r²SCAN run on Sc3HfAu4 (R-3m) finished: density of states at the Fermi energy including spin-orbit interaction = 0.71 per eV per atom
r²SCAN run on Ir3ZrB2 (P6/mmm) finished: density of states at the Fermi energy including spin-orbit interaction = 0.39 per eV per atom, spin-orbit-corrected cohesive energy E_coh = 6.81 eV per atom